First-principles data

DFT (r2SCAN) predicts that monoclinic Sm3SbO3 (space group C2/m, monoclinic) has a frequency of the strongest IR mode of 345 cm^-1, an IR intensity of the most intense mode of 1961 km/mol, a total intensity of the IR-active modes of 7568 km/mol and a largest ω_LO among the polar modes of 564 cm^-1.
r²SCAN+rVV10 predicts that R-3m Sb2Te3(0001) deposited on P21/m ZrSe3(001) has a work of interfacial separation of 0.30 J/m2, a closest atomic contact across the interface of 3.81 Å and an interfacial dipole of -0.08 eV.
DFT (LDA) predicts that B20 cobalt monosilicide has a local spin moment on Co of 0.00 μB.
DFT (r2SCAN) gives rhombohedral SrCa2Pd8Pt (space group R-3m, rhombohedral) a DOS at the Fermi level (SOC included) of 0.66 per eV per atom.
DFT (r2SCAN) predicts that trigonal MgIr2Sn2 (space group P-3m1, trigonal) has a mean atomic volume of 18.8 Å^3/atom.
DFT (r2SCAN) gives ZrCuSiAs-type LaZnAsO (space group P4/nmm) (remark: no self-trapped carrier was found) a STH binding energy of 0.00 eV.
r²SCAN+U gives tetragonal Rb2UI2Cl4 (space group I4/mmm, tetragonal) an effective mass of holes in the a–b plane of 16 m_0 and a hole effective mass along the c axis of 11 m_0.
SevenNet-l3i5 (machine-learned potential) gives tetragonal K2TeO2F4 (space group I4/m, tetragonal) a formation energy from the elements of -2.11 eV per atom.
DFT (r2SCAN) predicts that the rhombohedral KSr6 (21-31) surface (space group R-3, rhombohedral) has a surface energy γ of 0.31 J/m2.
DFT (r2SCAN) predicts that ThCr2Si2-type BaRu2As2 has an incompressibility of 85 GPa.
r²SCAN+rVV10 predicts that trigonal Mg2Ga2SeS4 (space group P-3m1, trigonal) has a Ga 4s orbital occupancy per atom of 1.0, a mean energy of the filled gallium 4s states measured from the valence band edge of -8.62 eV, a Ga 4p orbital occupancy per atom of 1.6, a Se 4p orbital occupancy per atom of 5.4, a mean energy of the filled selenium 4p states measured from the valence band edge of -2.16 eV and a S 3p orbital occupancy per atom of 4.8.
DFT (r2SCAN) predicts that tetragonal ScAu5Zn4 (space group P4/mmm, tetragonal) has a scandium 3d density of states at the Fermi energy per eV per scandium atom of 0.70, a gold 5d density of states at the Fermi energy per eV per gold atom of 0.062 and a zinc 3d density of states at the Fermi energy per eV per zinc atom of 0.005.